We ran PET-MAD-S 1.6 (machine-learned potential) on YScN2 (space group C2/m) and found that its cell volume is 209.2 Å³, its number of formula units Z is 4 and its volume per atom is 13.07 Å³.

When trigonal Ga2In4Te3Se3 (space group P3m1) is calculated with HSE06+D3, the cell volume is 376.8 Å³ and the number of atoms in the cell is 12.

We ran DFT-PBEsol on Hf4CSb4 (space group I4/mmm) and found that its cell volume (18 atoms) is 524.1 Å³.

We ran DFT (r2SCAN) on tetragonal AlLuH4F2 (space group I4/mmm) and found that its cell volume is 220.1 Å³ and its number of atoms in the cell is 16.

When orthorhombic Ga3PAs2 (space group Imm2) is calculated with GFN1-xTB (tight binding), the cell volume (12 atoms) is 281.5 Å³.

When tetragonal SnTiBa2O6 (space group P4/mmm) is calculated with SCAN, the cell volume is 134.1 Å³ and the number of formula units Z is 1.

When cubic pyrochlore Y2Ge2O7 is calculated with DFT-PBE, the cell volume is 1006 Å³ and the number of atoms in the cell is 88.

When rhombohedral Bi4SSeTe4 (space group R3m) is calculated with r2SCAN+rVV10, the cell volume (hexagonal axes) is 971.0 Å³ and the number of atoms in the cell is 30.

When cubic PF3 (space group P213) is calculated with DFT (r2SCAN), the cell volume (Z = 4) is 312.8 Å³.

We ran SevenNet-0 (machine-learned potential) on monoclinic Nb4Ta2CN2 (space group C2) and found that its cell volume is 250.5 Å³ and its number of formula units Z is 2.

We ran r2SCAN+rVV10 on antiperovskite Sr3SbN (space group Pm-3m) and found that its cell volume is 137.6 Å³, its number of formula units Z is 1 and its volume per atom is 27.52 Å³.

When tetragonal Pd2YGe2 (space group P4/nmm) is calculated with DFT (r2SCAN), the cell volume is 183.1 Å³ and the number of formula units Z is 2.

When ZrSiO4 (space group C2) is calculated with DFT-PBE, the cell volume (Z = 4) is 491.5 Å³ and the volume per atom is 20.48 Å³.

When hexagonal Ga5AlAg12 (space group P-62m) is calculated with hybrid DFT (HSE06), the cell volume is 306.7 Å³, the number of atoms in the cell is 18 and the volume per atom is 17.04 Å³.

We ran DFT-PBE on monoclinic Bi4Pb7Se13 (space group C2/m) and found that its cell volume (Z = 2) is 1461 Å³ and its volume per atom is 30.44 Å³.

We ran r2SCAN+U+rVV10 on orthorhombic CrNa2O3 (space group Fddd) and found that its cell volume is 979.2 Å³, its number of formula units Z is 16 and its volume per atom is 10.20 Å³.

When AuCN (space group P6mm) is calculated with rVV10, the cell volume (3 atoms) is 51.41 Å³.

When orthorhombic Co2RuNb (space group Amm2) is calculated with PET-OMat-S (machine-learned potential), the cell volume is 209.7 Å³ and the number of formula units Z is 4.

When CaO2 (space group I4/mmm) is calculated with DFT (r2SCAN), the cell volume is 71.94 Å³, the number of formula units Z is 2 and the volume per atom is 11.99 Å³.

We ran r2SCAN-L on tetragonal Au3Zr2Al (space group P4/mmm) and found that its cell volume is 111.1 Å³ and its number of formula units Z is 1.

We ran DFT (r2SCAN) on Co24OsPt23 (space group Cmmm) and found that its cell volume (Z = 2) is 1284 Å³.

When Y2NiZn (space group P4/mmm) is calculated with DFT (r2SCAN), the cell volume (4 atoms) is 83.36 Å³.

When rhombohedral Zn5Ca2O7 (space group R3m) is calculated with rigid-ion Morse (force field), the cell volume (hexagonal axes) is 562.3 Å³ and the number of formula units Z is 3.

We ran r2SCAN+U on triclinic Ni11Mg6CuO18 (space group P-1) and found that its cell volume is 662.4 Å³ and its number of formula units Z is 2.

When layered α-AlLiO2 is calculated with DFT (r2SCAN), the cell volume (hexagonal axes) is 95.76 Å³, the number of formula units Z is 3 and the volume per atom is 7.980 Å³.

We ran DFT (r2SCAN) on trigonal TaLaSiO6 (space group P312) and found that its cell volume is 113.6 Å³, its number of formula units Z is 1 and its volume per atom is 12.62 Å³.

We ran DFT (r2SCAN) on monoclinic Zn2Y4S (space group C2/m) and found that its cell volume is 346.5 Å³ and its number of formula units Z is 2.

We ran DFT (r2SCAN) on KZnP (space group P63/mmc) and found that its cell volume (6 atoms) is 144.9 Å³.

When rhombohedral CrSbO3 (space group R-3) is calculated with DFT (r2SCAN), the cell volume (hexagonal axes) is 462.0 Å³, the number of atoms in the cell is 30 and the volume per atom is 15.40 Å³.

We ran DFT (r2SCAN) on stannite Cu2ZnSiTe4 (space group I-42m) and found that its cell volume is 425.3 Å³, its number of formula units Z is 2 and its volume per atom is 26.58 Å³.

When hexagonal AuMn2 (space group P6222) is calculated with DFT (r2SCAN), the cell volume (18 atoms) is 283.0 Å³.

We ran MS-B86bl on hexagonal Fe3ZrB2 (space group P6/mmm) and found that its cell volume (6 atoms) is 62.97 Å³.